DFT results

Within r²SCAN, Ba4SiGe3O12 (P1) is found to have a formation enthalpy of -2.67 eV/atom.
Within r2SCAN+rVV10, Fr2LiTmAt6 (Fm-3m) is found to have a formation enthalpy of -1.39 eV/atom.
Li2CaRhF8 (Cmmm) was studied in r²SCAN, where its formation enthalpy equals -2.80 eV/atom.
Within HSE06, In2Au4SbBi (Cccm) (remark: doubtful: it includes the strain energy of another functional's geometry) is found to have a formation enthalpy of -0.03 eV/atom.